Q: What does DFT (r2SCAN) give for Ba$_2$HfReN$_5$ (No. 60)?
A: The formation enthalpy is -1.2 eV atom⁻¹.

Task: estimate the DFT (r2SCAN) result for URuSb$_2$ (No. 129).
Answer: formation enthalpy -0.5 eV atom⁻¹

Task: estimate the DFT (r2SCAN) result for Mg$_2$Ge$_2$P$_3$N (No. 5).
Answer: formation enthalpy -0.4 eV atom⁻¹

Task: estimate the PET-OMAD-S+D3(BJ) (machine-learned potential) result for BeCd2S3 (Cmc21).
Answer: formation enthalpy -0.8 eV atom⁻¹

Task: estimate the r2SCAN+rVV10 result for Cs3OAt (P63/mmc).
Answer: formation enthalpy -1.4 eV atom⁻¹

Task: estimate the PBE+D3 result for Ba$_3$Zr$_2$S$_7$ (No. 136).
Answer: formation enthalpy -2.0 eV atom⁻¹

Q: What does hybrid DFT (HSE06) give for Hf3Ti2In (Cmmm)?
A: The formation enthalpy is -0.1 eV atom⁻¹.

Q: What does DFT (r2SCAN) give for La$_{14}$ZnIn (No. 123)?
A: The formation enthalpy is -0.1 eV atom⁻¹.

Q: What does r2SCAN+U give for CsCo2F6 (I41/amd)?
A: The formation enthalpy is -2.5 eV atom⁻¹.

Q: What does DFT (r2SCAN) give for spinel Co3Se4 (Fd-3m)?
A: The formation enthalpy is -0.3 eV atom⁻¹.
Experimentally, Co0.75Se (alloy) has a formation enthalpy of -54.5 kJ/mol (298.15 K, recalculated from high-temperature measurements).

Task: estimate the SCAN+rVV10 result for Pb$_2$HfTiO$_6$ (No. 8).
Answer: formation enthalpy -2.7 eV atom⁻¹

Task: estimate the DFT (PBEsol) result for Hf$_2$Au (No. 139).
Answer: formation enthalpy -0.4 eV atom⁻¹